AgGeSiP3 (Cm, #8), H_i center by r2SCAN with HSE06 band edges (remark: further charges may be stable) => transition level ε(+/−) measured from the VBM 0.20 eV, transition level ε(+/−) measured down from the CBM 0.11 eV
hafnium disulphide (Fd-3m, #227), Fe_Hf center by r2SCAN with HSE06 band edges (remark: further charges may be stable) => transition level ε(−/2−) measured from the VBM 1.25 eV, transition level ε(−/2−) measured down from the CBM 0.18 eV
ordered Ga1.5Al0.5O3 (P-1, #2), Vac_Al center by HSE06 => transition level ε(2−/3−) measured from the VBM 2.21 eV, transition level ε(2−/3−) measured down from the CBM 2.42 eV
NdCuS2 (P21/c, #14), Cl_S center, 4e Wyckoff site, (x, y, z) = (0.09, 0.73, 0.5) by HSE06 (remark: 4f levels left out) => transition level ε(+/0) measured from the VBM 2.05 eV, transition level ε(+/0) measured down from the CBM 0.02 eV
rutile (titania), Zn_i center by HSE06 (remark: further charges may be stable) => transition level ε(2+/+) measured from the VBM 3.22 eV, transition level ε(2+/+) measured down from the CBM 0.18 eV
Hf2ON2 (P1), N vacancy, site 1a at 0.74 0.49 0.95 by DD-RSH-CAM => transition level ε(3+/2+) measured from the VBM 1.82 eV, transition level ε(3+/2+) measured down from the CBM 1.72 eV, transition level ε(2+/+) measured from the VBM 2.21 eV, transition level ε(2+/+) measured down from the CBM 1.33 eV, transition level ε(+/0) measured from the VBM 3.26 eV, transition level ε(+/0) measured down from the CBM 0.27 eV
Ba3MoO6 (C2/m), O vacancy, site 4i at 0.3 0 0.2 by r2SCAN with HSE06 band edges (remark: further charges may be stable; The perfect crystal gains by a distortion that a defect or a carrier set off in another calculation, so it is probably unstable at 0 K, and these numbers are for the undistorted form) => transition level ε(2+/+) measured from the VBM 3.08 eV, transition level ε(2+/+) measured down from the CBM 0.23 eV
monoclinic hafnia, Hf_i center by HSE06 (remark: further charges may be stable) => transition level ε(4+/3+) measured from the VBM 3.16 eV, transition level ε(4+/3+) measured down from the CBM 2.55 eV, transition level ε(3+/2+) measured from the VBM 3.94 eV, transition level ε(3+/2+) measured down from the CBM 1.78 eV, transition level ε(2+/+) measured from the VBM 4.28 eV, transition level ε(2+/+) measured down from the CBM 1.44 eV
Li4SeO5 (C2/c, #15), Vac_O center, crystallographic site 8f, atomic coordinates (0.18, 0.33, 0.66) by DD-RSH-CAM (remark: further charges may be stable) => transition level ε(2+/0) measured from the VBM 4.52 eV, transition level ε(2+/0) measured down from the CBM 2.97 eV
monoclinic zirconium dioxide, N_O center, 4e Wyckoff site, (x, y, z) = (0.43, 0.17, 0.66) by HSE06 (remark: further charges may be stable) => transition level ε(3+/+) measured from the VBM 1.69 eV, transition level ε(3+/+) measured down from the CBM 3.57 eV, transition level ε(+/0) measured from the VBM 1.98 eV, transition level ε(+/0) measured down from the CBM 3.28 eV, transition level ε(0/−) measured from the VBM 2.06 eV, transition level ε(0/−) measured down from the CBM 3.20 eV
K3B6O10Br (R3m, #160), Ba_K center by HSE06 => transition level ε(+/0) measured from the VBM 5.65 eV, transition level ε(+/0) measured down from the CBM 1.01 eV, transition level ε(0/−) measured from the VBM 6.41 eV, transition level ε(0/−) measured down from the CBM 0.25 eV
CuAlTe2 (I-42d), Cu vacancy by r2SCAN+rVV10 with HSE06 band edges => transition level ε(0/−) measured from the VBM 0.06 eV, transition level ε(0/−) measured down from the CBM 2.21 eV
Ti3W(PO4)6 (R3, #146), Al_Ti center, Wyckoff position 3a (0, 0, 0) by HSE06 (remark: further charges may be stable) => transition level ε(0/−) measured from the VBM 0.73 eV, transition level ε(0/−) measured down from the CBM 3.21 eV
calcium pyrotantalate (C2/m, #12), Ti_Ta center by HSE06 (remark: further charges may be stable) => transition level ε(+/−) measured from the VBM 1.38 eV, transition level ε(+/−) measured down from the CBM 4.87 eV
delafossite CuRhO2 (R-3m), Mg on Cu's site by r2SCAN with HSE06 band edges (remark: further charges may be stable) => transition level ε(+/0) measured from the VBM 2.19 eV, transition level ε(+/0) measured down from the CBM 0.06 eV
Ba2OSe (Pmn21), interstitial Se by DD-RSH-CAM (remark: further charges may be stable) => transition level ε(0/2−) measured from the VBM 2.40 eV, transition level ε(0/2−) measured down from the CBM 1.23 eV